Computed values

fluorite-type niobium dihydride (Fm-3m, cubic), +1.2% uniaxial deformation along [001]; DFT (PBEsol); density of states within about 0.2 eV of the Fermi level 0.324 states/eV per atom; mean Fermi velocity 5.514 10⁵ m/s; Drude plasma energy (mean over directions) 6.012 eV; Drude plasma energy (in the basal plane) 5.923 eV; Drude plasma energy (along c) 6.185 eV; resistivity times mean free path, ρλ (mean over directions) 8.100 10⁻¹⁶ Ω m²
NaCl-type indium monotelluride; DFT (r2SCAN); density of states within about 0.2 eV of the Fermi level 0.470 states/eV per atom; mean Fermi velocity 9.657 10⁵ m/s
WSiC2 (R3m, rhombohedral); WC; density of states within about 0.2 eV of the Fermi level 0.384 states/eV per atom; mean Fermi velocity 3.479 10⁵ m/s
Ti2NbCN2 (P3m1, trigonal); DFT (r2SCAN); density of states within about 0.2 eV of the Fermi level 0.375 states/eV per atom